| compound | space group | method | result |
|---|---|---|---|
| barium manganese ruthenium oxide (Ba3Mn2RuO9) | No. 8 | r2SCAN+U | unit cell volume (30 atoms) 408.3 Å³; volume per atom 13.61 Å³ |
| Na4Be4AsP3 | I4mm | PBEsol | unit cell volume (24 atoms) 382.2 Å³ |